Task: estimate the r2SCAN+rVV10 result for triclinic NbPTe<sub>3</sub>Se (#2) (remark: the magnetic order is undecided).
Answer: net magnetic moment 0.00 μB per atom

Task: estimate the r2SCAN result for a thin (100)-oriented layer of Ru<sub>5</sub>Rh (~12 Å thick ({10-11} of the parent hexagonal lattice), outermost Ru replaced by Co).
Answer: net magnetic moment 0.31 μB per atom

Task: estimate the r2SCAN result for rhombohedral Fe<sub>6</sub>Co (#166).
Answer: net magnetic moment 2.50 μB per atom

Q: What does r2SCAN give for tetragonal CuMnGaS<sub>4</sub> (#91)?
A: The net magnetic moment is 0.00 μB per atom.

Q: What does r2SCAN+U give for AgFeF4 (Pmna)?
A: The net magnetic moment is 0.00 μB per atom.

Q: What does r2SCAN give for CeAgSn (P63mc)?
A: The net magnetic moment is 0.00 μB per atom.

Q: What does r2SCAN give for hexagonal Pd<sub>3</sub>Ga (#194)?
A: The net magnetic moment is 0.00 μB per atom.

Q: What does TM give for orthorhombic ZrTiPbO<sub>2</sub> (#63)?
A: The net magnetic moment is 0.17 μB per atom.

Q: What does r2SCANh give for BiSc17Ir6O36 (P1)?
A: The net magnetic moment is 0.00 μB per atom.

Task: estimate the r2SCAN result for a (10-10)-oriented hexagonal iron tetraboride surface (#194) (d<sub>slab</sub> = 4.9 Å).
Answer: net magnetic moment 0.49 μB per atom

Q: What does r2SCAN+rVV10 give for rhombohedral MgSi<sub>2</sub>P<sub>2</sub>Cl<sub>2</sub> (#166)?
A: The net magnetic moment is 0.00 μB per atom.

Q: What does r2SCAN give for orthorhombic Ti<sub>5</sub>Al<sub>3</sub> (#65)?
A: The net magnetic moment is 0.00 μB per atom.

Task: estimate the r2SCAN+rVV10 result for tetragonal KRh<sub>2</sub>As<sub>2</sub> (#139).
Answer: net magnetic moment 0.00 μB per atom

Q: What does r2SCAN+rVV10 give for trigonal RbLiRuCl<sub>6</sub> (#149)?
A: The net magnetic moment is 0.22 μB per atom.

Task: estimate the PBEsol result for tetragonal CrFe<sub>2</sub>ScN (#123).
Answer: net magnetic moment 0.29 μB per atom

Task: estimate the r2SCAN result for rhombohedral Ca<sub>3</sub>Ta<sub>4</sub>O<sub>12</sub>F<sub>2</sub> (#166).
Answer: net magnetic moment 0.00 μB per atom

Task: estimate the r2SCAN+rVV10 result for tetragonal HoMnPS (#129) (remark: 4f moments left out).
Answer: net magnetic moment 0.00 μB per atom

Task: estimate the r2SCAN+U result for triclinic Sr<sub>2</sub>Cu<sub>2</sub>VF<sub>12</sub> (#2).
Answer: net magnetic moment 0.00 μB per atom

Task: estimate the PBEsol result for rhombohedral nickel(II) stannate (#148) (-2.25% strain applied along the [11-20] axis).
Answer: net magnetic moment 0.40 μB per atom

Q: What does r2SCAN give for Fe4CoAl2 (R-3m)?
A: The net magnetic moment is 1.58 μB per atom.

Q: What does r2SCAN give for monoclinic Rb<sub>3</sub>CuCd<sub>2</sub>F<sub>9</sub> (#12)?
A: The net magnetic moment is 0.00 μB per atom.

Q: What does PBEsol give for orthorhombic indium monobismuthide (#58)?
A: The net magnetic moment is 0.00 μB per atom.

Q: What does r2SCAN give for orthorhombic MnAmSe<sub>3</sub> (#63)?
A: The net magnetic moment is 2.00 μB per atom.

Q: What does r2SCAN+U give for AgMoF6 (P-1)?
A: The net magnetic moment is 0.12 μB per atom.

Q: What does r2SCAN+U give for cubic Ra<sub>2</sub>NiNpO<sub>6</sub> (#225)?
A: The net magnetic moment is 0.30 μB per atom.

Q: What does HLE17 give for trigonal RuPd<sub>2</sub>O<sub>6</sub> (#162)?
A: The net magnetic moment is 0.00 μB per atom.

Q: What does PBEsol give for orthorhombic VAl (#65)?
A: The net magnetic moment is 0.00 μB per atom.

Q: What does r2SCAN+rVV10 give for hexagonal BaPt (#194)?
A: The net magnetic moment is 0.00 μB per atom.

Task: estimate the PBEsol result for Fe7Co (Fm-3m) (remark: doubtful).
Answer: net magnetic moment 0.38 μB per atom

Task: estimate the r2SCAN result for wurtz-stannite Li<sub>2</sub>CdGeO<sub>4</sub>.
Answer: net magnetic moment 0.00 μB per atom

Q: What does r2SCAN+rVV10 give for orthorhombic LaAlSiS<sub>5</sub> (#33)?
A: The net magnetic moment is 0.00 μB per atom.

Task: estimate the r2SCAN result for tetragonal Y<sub>2</sub>VPt<sub>9</sub> (#123).
Answer: net magnetic moment 0.00 μB per atom